Computed values

1. elpasolite Cs2KTbCl6: r2SCAN+rVV10 cesium electric field gradient (Vzz) 0.00 ×10²¹ V/m², potassium electric field gradient (Vzz) 0.00 ×10²¹ V/m², terbium electric field gradient (Vzz) 0.00 ×10²¹ V/m², chlorine electric field gradient (Vzz) 1.77 ×10²¹ V/m², electric field gradient asymmetry η at the chlorine nucleus 0.00, size of the Cl NMR quadrupolar coupling CQ 3.50 MHz
2. tetragonal Sc4IrIn3 intermetallic (#123): r2SCAN (remark: the magnetic order is undecided) magnetization M 0.0 μB/atom
3. triclinic C27H22N2O (#2), at 2 GPa: r2SCAN+D3(BJ) (remark: doubtful: the cell isn't fully relaxed) average electron effective mass 2.03 m_e
4. orthorhombic LiNpSb2O8 (#65): r2SCAN magnetization M 0.2 μB/atom
5. BiB3O6 (Pca21): r2SCAN density of states effective mass for electrons 2.5 m_e, electron effective density of states (Nc) at 300 K 1e+20 cm⁻³, E_CB2 − E_CB1 0.00 eV, hole effective mass mp* 1.9 m_e, effective hole mass for density of states calculations 5.3 m_e, Nv at 300 K 3.1e+20 cm⁻³
6. triclinic SrCu(SeO4)2 (#2): r2SCAN+U Bader partial charge averaged over Sr sites 1.72 e, Bader partial charge averaged over Cu sites 1.37 e, Bader partial charge averaged over Se sites 2.93 e, Bader partial charge averaged over O sites -1.12 e
7. Na2YAcF8 (I-4m2): r2SCAN shifted to the HSE06 gap long-wavelength limit of the optical refractive index n∞ 1.47, high-frequency dielectric constant 2.16, real refractive index (589 nm) 1.48, Δn(λ → ∞) 0.007, birefringence value (Δn) at λ = 589 nm 0.007, Abbe's number 98
8. monoclinic Sr2CrWO6 (strontium chromium tungsten oxide) (#14): r2SCAN+U energy above the ground-state hull 13 meV atom⁻¹, crystallographic density Dx 6.94 g/cm3
9. Mo2VSe2Te4 (P3m1): r2SCAN+rVV10 ΔHf -0.5 eV atom⁻¹
10. rhombohedral Ni2MnGeO6 (#146): r2SCAN+U number of electrons in occupied 3d states per Ni atom 8.2, centroid of the occupied Ni 3d PDOS (E_VBM = 0) -2.74 eV, number of electrons in occupied 3d states per Mn atom 4.8, centroid of the occupied Mn 3d PDOS (E_VBM = 0) -4.63 eV, number of electrons in occupied 4s states per Ge atom 0.6, centroid of the occupied Ge 4s PDOS (E_VBM = 0) -8.57 eV
11. rhombohedral Ti3Mo2Ru2 intermetallic (#166), (11-20)-oriented surface: r2SCAN surface energy σ 2.7 J/m^2
12. tetragonal TlMgPuO6 (thallium magnesium plutonium oxide) (#102): r2SCAN splitting between the top valence band and the next same-spin band 0.00 eV
13. SrMo2O5(SeO3)2 (P-1): r2SCAN+rVV10 electron effective mass me* (5° off the b-axis) 2.7 m_e, effective electron mass at 18° to the [101] direction 22 m_e, effective electron mass at 18° to the [10−1] direction 29 m_e
14. tetragonal Fe2NiRh intermetallic (#139): r2SCAN reflectance at 450 nm 60 %, reflectance at 550 nm 59 %, reflectance at 633 nm 58 %, reflectance at 650 nm 58 %
15. Ni2WSe4 (I-42m), at 300 K: r2SCAN+rVV10 κL ∥ a (within one 100 nm grain) 3.6 W/(m K), κL along b in a single 100 nm grain 3.6 W/(m K), lattice thermal conductivity κL of an individual 100 nm crystallite along the c axis 0.58 W/(m K)
16. monoclinic barium orthogermanate (Ba2GeO4) (#14), holes: r2SCAN + spin-orbit coupling thermopower at 900 K for a doping level of 1e+18 cm⁻³ 826 μV K⁻¹, thermopower at 900 K for a doping level of 1e+19 cm⁻³ 628 μV K⁻¹, thermopower at 900 K for a doping level of 1e+20 cm⁻³ 430 μV K⁻¹, thermopower at 900 K for a doping level of 1e+21 cm⁻³ 237 μV K⁻¹
17. tetragonal rutile vanadium dioxide: r2SCAN+U fully spin-polarised energy range at the top of the valence band 0.85 eV, width of the fully spin-polarized energy window above the CBM 0.92 eV
18. Ti2AgGa3 (Imm2): r2SCAN titanium electric field gradient (Vzz) -6.36 ×10²¹ V/m², electric field gradient asymmetry η at the titanium nucleus 0.02, size of the Ti NMR quadrupolar coupling CQ 38.0 MHz, highest pure quadrupole resonance frequency of titanium 8.14 MHz, silver electric field gradient (Vzz) 2.19 ×10²¹ V/m², electric field gradient asymmetry η at the silver nucleus 0.11
19. orthorhombic CaLa3Te4 (calcium lanthanum telluride) (#65): PBEsol D(E) averaged from about 0.4 eV below to about 0.4 eV above EF 0.604 states/eV per atom
20. ScMoFe4 (F-43m): PET-OMat-S (machine-learned potential) ΔHf -0.1 eV atom⁻¹
21. Ba3Hf2MoO9 (C2/m): r2SCAN+U magnetization M 0.0 μB/atom
22. monoclinic Ag3IF2 (#12): r2SCAN calculated lowest direct bandgap including spin-orbit interaction 1.17 eV
23. cubic MgRhPdZn intermetallic (#216): PET-MAD-S 1.6 (machine-learned potential) B0 134 GPa
24. beta-magnesium molybdate, Li_{Mg} center, site 4g at 0 0.18 0: HSE06 transition level ε(+1/-1) measured from the VBM 1.10 eV, transition level ε(+1/-1) measured down from the CBM 4.10 eV